Task: estimate the AFQMC on the volume (against r2SCAN) result for Cs3SbO4 [I-43m].
Answer: volume correction ΔV/V from AFQMC -3.1 %